Task: estimate the r²SCAN result for orthorhombic NpMgO$_4$ (space group #65).
Answer: size of the spin moment per neptunium atom with spin-orbit interaction included 0.85 μ_B

Q: What does HSE give for sulfur substituting for chlorine in a sheet of TlOCl (1 in 8)?
A: The ΔE$_{sub}$ is 2.29 eV.

Task: estimate the r2SCAN + SOC result for rhombohedral AcRbSe$_2$ (space group #166).
Answer: valence-band spin-orbit splitting Δ$_{SO}$ 0.43 eV, spin-orbit-induced spin splitting in the valence band 0.00 meV, coefficient α of the SOC-induced valence-band spin splitting 0.00 eV Å, conduction-band spin splitting 0.00 meV and SOC-induced spin-splitting parameter α (conduction band) 0.00 eV Å

Task: estimate the MACE-MPA-0 (machine-learned potential) result for Ta3Mo2WB6 (space group C2) (remark: without LO-TO splitting).
Answer: top zone-centre optical mode 633 cm^-1